Formula, Space group, Method, "Light transmittance τv (metal film, thickness 10 nm, DMFT) [%]", Paramagnetic gap from the DMFT optics calculation [eV], Optical spectral weight ratio SW_DMFT/SW_band (0.5 eV cutoff) [%], DMFT absorption coefficient at 5000 nm [per μm], DMFT-calculated reflectivity R at λ = 5000 nm [%], "Solar-weighted absorptance of a smooth, flat surface from dynamical mean-field theory [%]"
Mn2FeSn3, Cmmm, r²SCAN+DMFT at 600 K with a fixed double counting, 22, 0.0, 56, 19.8, 77, 44.8